First-principles data

CsSr2O6I [R-3]; r2SCAN+D4; volume of the unit cell (hexagonal axes, Z = 3) 530.5 Å³
FeRh5Pt4 [P4/mmm]; PET-OMat-S (machine-learned potential) (remark: not the ground state); volume of the unit cell 144.4 Å³; number of atoms in the cell 10
Sc2Au3P4 [R-3m]; r2SCAN+rVV10; volume of the unit cell (hexagonal axes) 551.1 Å³; number of formula units Z 3; volume per atom 20.41 Å³
KTlCu2Cl4 [I222]; r2SCAN+rVV10; volume of the unit cell (Z = 2) 405.8 Å³; volume per atom 25.36 Å³
BiCdO2I [P21/m]; HSE06 hybrid DFT; volume of the unit cell 234.8 Å³; number of atoms in the cell 10; volume per atom 23.48 Å³
Sr2MnTaO6 [P21/c]; r2SCAN+U; volume of the unit cell 251.0 Å³; number of atoms in the cell 20
Mg10PtBi4 [I4/m]; r2SCAN+rVV10; volume of the unit cell (30 atoms) 793.8 Å³; volume per atom 26.46 Å³
Ga2TeSe [P3m1]; r2SCAN+D3(BJ); volume of the unit cell (8 atoms) 219.1 Å³
ZnThBr6 [C2/m]; PET-MAD-S 1.6+D3(BJ) (machine-learned potential); volume of the unit cell 509.8 Å³; number of atoms in the cell 16
Ca2Ni3Si2 [C2/m]; r2SCAN meta-GGA; volume of the unit cell (Z = 2) 236.2 Å³
TiS5 [Cmcm]; r2SCAN+D4; volume of the unit cell 490.6 Å³; number of formula units Z 4; volume per atom 20.44 Å³
Pd3AuZn4 [P4/mmm]; DFT-LDA; volume of the unit cell (Z = 1) 109.1 Å³; volume per atom 13.63 Å³
Ta2V3Mo [R-3m]; OFR2; volume of the unit cell (hexagonal axes) 274.4 Å³; number of atoms in the cell 18
cotunnite-type PbBr2 [Pnma]; r2SCAN meta-GGA; volume of the unit cell (Z = 4) 378.0 Å³; volume per atom 31.50 Å³
Hf7Bi [I4/mmm]; r2SCAN meta-GGA; volume of the unit cell (16 atoms) 361.6 Å³
BaInBO3F2 [P-62c]; r2SCAN meta-GGA; volume of the unit cell (Z = 2) 213.2 Å³; volume per atom 13.32 Å³